{"formula": "cubic In₇Sb", "sg": "Fm3̄m, #225", "xc": "r2SCAN", "Re(ε) at 633 nm": -40, "Im(ε) at 633 nm": 24}
{"formula": "monoclinic Ag₂HgSiTeS₃", "sg": "Cm, #8", "xc": "r2SCAN+rVV10 and r2SCAN", "remark": "signs depend on the cell's orientation", "piezoelectric matrix element d31 (strain-charge form) [pC/N]": 2.9, "piezoelectric matrix element d32 (strain-charge form) [pC/N]": 0.6, "piezoelectric matrix element d33 (strain-charge form) [pC/N]": -1.2, "piezoelectric matrix element d35 (strain-charge form) [pC/N]": 0.9}
{"formula": "amorphous Sr₂₀Ti₂₀O₆₀", "case": "Hᵢ center", "xc": "HSE06", "remark": "this method failed its lab check; a learned potential made the glass", "σ of ε(+1/-1) − E_VBM over sites [eV]": 0.15}
{"formula": "hexagonal InNb₄S₈", "sg": "P6₃/mmc, #194", "xc": "r2SCAN", "Re(ε) at 633 nm": 13, "Im(ε) at 633 nm": 4.5}
{"formula": "orthorhombic Fe₅Ir₇", "sg": "Cmmm, #65", "xc": "r2SCAN", "incompressibility [GPa]": 263}
{"formula": "cubic Sc₄ON₃", "sg": "Pm3̄m, #221", "xc": "r2SCAN", "mean atoms-in-molecules (AIM) charge on Sc [e]": 1.83, "mean atoms-in-molecules (AIM) charge on O [e]": -1.51, "mean atoms-in-molecules (AIM) charge on N [e]": -1.93}
{"formula": "orthorhombic Na₄(SeO₄)₂·3H₂O", "sg": "Fdd2, #43", "xc": "r2SCAN", "average QTAIM atomic volume of Na [Å3]": 8.7, "average QTAIM atomic volume of H [Å3]": 1.9, "average QTAIM atomic volume of Se [Å3]": 8.2, "average QTAIM atomic volume of O [Å3]": 17.5}
{"formula": "orthorhombic ordered Mg₀.₅Cd₀.₅Se", "sg": "Pmn2₁, #31", "xc": "HSE06", "calculated energy band gap [eV]": 1.9}
{"formula": "orthorhombic Tl₂Cu₂SnS₄", "sg": "Ibam, #72", "case": "geometry: r2SCAN", "xc": "HSE06 with spin-orbit coupling", "calculated minimum vertical gap between the valence and conduction bands [eV]": 1.39}
{"formula": "monoclinic Bi₂O₂(SO₄)", "sg": "C2/c, #15", "xc": "r2SCAN", "zz component of the Bi electric-field-gradient tensor in its principal axis system [×10²¹ V/m²]": -28.6, "EFG asymmetry (Bi)": 0.87, "magnitude of C_Q(Bi) [MHz]": 292, "highest nuclear quadrupole resonance frequency of bismuth [MHz]": 45.6, "zz component of the S electric-field-gradient tensor in its principal axis system [×10²¹ V/m²]": 0.152, "EFG asymmetry (S)": 0.72}
{"formula": "rhombohedral BiSbTe₃", "sg": "R3m, #160", "case": "vanadium-on-antimony substitution", "xc": "r2SCAN+rVV10 with HSE06 band edges", "number of unpaired electrons in the 0 charge state": 2, "number of unpaired electrons in the -1 charge state": 3}
{"formula": "monoclinic Rb₃Cd₂O₄", "sg": "C2/m, #12", "xc": "r2SCAN", "shortest Cd–O distance [Å]": 2.11, "shortest Rb–O distance [Å]": 2.79}
{"formula": "orthorhombic Ca₆Au₅Bi", "sg": "Cmmm, #65", "xc": "r2SCAN", "CIE L*": 82, "CIELAB a*": 0.00, "yellowness (b*)": 11, "CIELAB chroma C*": 11}
{"formula": "rhombohedral SrLa₂ZrO₆", "sg": "R3̄, #148", "xc": "LAK", "remark": "doubtful: it includes the strain energy of another functional's geometry", "E_f [eV per atom]": -3.6}
{"formula": "Se(101̄0)/cubic CdSe(111)A stack", "xc": "r2SCAN+rVV10", "interfacial work of separation [J/m^2]": 0.298, "smallest cross-interface atomic separation [Å]": 2.34, "interface dipole Δ [eV]": -0.198}
{"formula": "orthorhombic BaZr₂F₁₁", "sg": "Ibam, #72", "xc": "r2SCAN", "remark": "has imaginary modes", "min. phonon freq. (imag. as negative) [cm-1]": -65}
{"formula": "tetragonal Mg₆AgSn", "sg": "P4/mmm, #123", "xc": "r2SCAN", "remark": "metallic, and in good metals electrons carry most of the heat", "κ_e (Wiedemann–Franz, 300 K) [W m-1 K-1]": 85, "bulk/shear modulus ratio": 1.95, "longitudinal acoustic velocity [km s⁻¹]": 4.74, "speed of sound (transverse waves) [km s⁻¹]": 2.61, "average speed of sound [km s⁻¹]": 2.91, "Debye temperature T_D [K]": 314, "κ_L,min [W m-1 K-1]": 0.73}
{"formula": "Sr3LaRh8", "sg": "R3m", "xc": "r2SCAN", "ħω_p (intraband, unscreened) [eV]": 4.16, "minimum unscreened ħω_p over polarizations [eV]": 4.04, "lowest bulk plasmon energy [eV]": 9.45, "plasmonic quality factor −ε_1/ε_2 at 633 nm": 0.78, "α_s (opaque sample) [%]": 34, "visible light transmittance of a 10 nm film [%]": 31}
{"formula": "rhombohedral CdIn₆Cl₈", "sg": "R3̄, #148", "xc": "r2SCAN+rVV10", "energy above hull (E_hull) [meV/atom]": 32, "E_coh [eV per atom]": 2.91, "crystal density [g/cc]": 4.06}
{"formula": "amorphous GeO2", "case": "Gd on Ge's site", "xc": "HSE06", "remark": "this method missed its lab check; a learned potential made the glass", "standard deviation over sites of the vertical charge transition level above the VBM, charge 0 to -1 [eV]": 0.21, "standard deviation over sites of the vertical charge transition level above the VBM, charge -1 to 0 [eV]": 0.20}
{"formula": "monoclinic C₁₈H₁₄Cl₂CoN₂", "sg": "P2/c, #13", "xc": "r2SCAN+rVV10", "electron effective mass at 3° from the normal to the ab plane [mₑ]": 37}
{"formula": "Rb2KAlF6", "sg": "Fm-3m", "xc": "r2SCAN", "incompressibility [GPa]": 45}
{"formula": "ThZr2N4", "sg": "Pnma", "case": "neutral N vacancy, N-rich", "xc": "r2SCAN", "E_form [eV]": 2.2}
{"formula": "rhombohedral Cs₂PdNp₃O₁₂", "sg": "R3̄m, #166", "xc": "r2SCAN", "energy above hull (E_hull) [meV/atom]": 0.0, "E_coh [eV per atom]": 5.41, "crystal density [g/cc]": 6.76, "spin-orbit-corrected formation energy per atom [eV per atom]": -2.537}
{"formula": "rhombohedral PdCrO₂", "sg": "R3̄m, #166", "xc": "r2SCAN", "average volume per atom [Å^3/atom]": 11}
{"formula": "orthorhombic V₃Cr₂B₆", "sg": "Cmmm, #65", "xc": "r2SCAN", "C11 [GPa]": 649, "C12 [GPa]": 132, "C13 [GPa]": 156, "C22 [GPa]": 657, "C23 [GPa]": 160, "C33 [GPa]": 532}
{"formula": "TlRh3O6", "sg": "Cmmm", "xc": "r2SCAN", "E_f [eV per atom]": -0.9}
{"formula": "orthorhombic AgScInAl", "sg": "Pmmm, #47", "xc": "HSE06", "electronic density of states near the Fermi level (within about 0.2 eV) [states/eV per atom]": 0.400, "mean magnitude of the group velocity on the Fermi surface [10⁵ m/s]": 8.328}
{"formula": "K4AuCuAs2", "sg": "C2/m", "case": "neutral Cu interstitial, 32-atom cell, from the pure elements", "xc": "LDA", "remark": "doubtful: it includes the strain energy of another functional's geometry", "E_form [eV]": 1.8}
{"formula": "Eu2(C4O4)2(C2O4)·4H2O", "sg": "P21/c", "xc": "HSE06", "calculated energy band gap [eV]": 1.6}
{"formula": "monoclinic Cd₄GeS₆ (cadmium thiogermanate)", "sg": "Cc, #9", "xc": "r2SCAN", "crystal density [g/cc]": 4.53, "energy above the lowest-energy combination of other phases [meV/atom]": 1, "E_coh [eV per atom]": 3.05, "experimental value": "density = 4.7 g/cm³ (monoclinic)"}
{"formula": "Ho2InSe", "sg": "P4/nmm", "case": "(001) surface", "xc": "r2SCAN", "remark": "perhaps lowered by a distortion", "surface energy σ [J/m^2]": 0.6}